{"formula": "tetragonal SrMn₂P₂", "sg": "I4/mmm, tetragonal", "case": "at 300 K", "xc": "r2SCAN meta-GGA", "a-axis lattice thermal conductivity [W/(m·K)]": 6.5, "lattice thermal conductivity along the b axis [W/(m·K)]": 6.5, "κ_L,c [W/(m·K)]": 2.9}
{"formula": "monoclinic barium hexaselenodiphosphate(IV)", "sg": "P2₁/c, monoclinic", "case": "at 300 K", "xc": "r2SCAN+rVV10", "κ_ph [W/(m·K)]": 1.0, "isotopically pure lattice thermal conductivity [W/(m·K)]": 1.0, "polycrystalline lattice thermal conductivity (100 nm grain size) [W/(m·K)]": 0.75, "thermal diffusivity of the lattice [mm²/s]": 0.77, "constant-volume volumetric heat capacity ρc_v [MJ/(m³ K)]": 1.33, "heat-capacity-weighted anharmonic linewidth (% of frequency)": 2.4}